DFT results

Q: What does r2SCAN+rVV10 give for Ge5F12 (P21/c)?
A: The STH level depth is 3.45 eV and the self-trapping energy E_ST of a hole is 1.511 eV.

Task: estimate the r2SCAN result for CeO₅Te (No. 15).
Answer: STH level depth 0.99 eV and self-trapping energy E_ST of a hole 0.24 eV